First-principles data

When HfMoGa (I4mm) is calculated with HSE12s+SOC, the density of states within about 0.2 eV of the Fermi level is 0.749 states/eV per atom and the mean Fermi velocity is 2.674 10⁵ m/s.
We ran r2SCAN+rVV10 on germanium phosphide (R-3m) and found that its states at the Fermi level per eV per atom of its element (Ge 4s) is 0.015, its states at the Fermi level per eV per atom of its element (Ge 4p) is 0.007 and its states at the Fermi level per eV per atom of its element (P 3p) is 0.036.